Calculated properties

CSi7 (space group Pm) by DFT-PBE -> volume of the conventional unit cell (Z = 2) 279.1 Å³, volume per atom 17.44 Å³
CuBi2AlSe5 (space group P3m1) by PBE+D3(BJ) -> conventional cell volume 213.9 Å³, number of formula units Z 1